Simulation summary

Q: What does HSE give for Mg_Hf–Sc_Hf in monoclinic hafnium oxide (P21/c) (remark: the host may rearrange around Mg_Hf–Sc_Hf(+1))?
A: The (+1/0) defect level above the top of the valence band is 0.44 eV and the (+1/0) defect level below the bottom of the conduction band is 5.24 eV.

Task: estimate the r²SCAN result for C on Si's site next to Sc on Si's site in 4H-SiC (P63mc).
Answer: (+1/0) defect level above the top of the valence band -0.21 eV and (0/−1) defect level above the top of the valence band 0.88 eV